First-principles data

Dy3CoGaS7 (No. 173) by r2SCAN (remark: 4f moments left out) -> magnetic moment per formula unit 0.00 μB